DFT results

ordered Mg0.5Zn0.5Se0.25S0.75 (space group C2) / r2SCAN+D3(BJ)-ATM (remark: doubtful: it includes the strain energy of another functional's geometry) / mixing energy relative to MgZnSe2 and MgZnS2 in the I-42d structure 4.417 meV atom⁻¹